compound; space group; functional; magnetic moment [μB per atom]
CsPbI3 (caesium lead iodide); Cmcm; r2SCAN+rVV10; 0.0
LuHfO2N; P3m1; HSE; 0.0
BiNbO2Cl4; Pm; r2SCAN+rVV10; 0.0
Cs2YAlF6; R3m; r²SCAN; 0.0
KInBr4; Pnna; r2SCAN+rVV10; 0.0
RhSn4; Fd-3m; GGA-PBE; 0.0
Na7HgCd; F222; r²SCAN; 0.0
NaPb2BiS4; P4/nmm; r2SCAN+rVV10; 0.0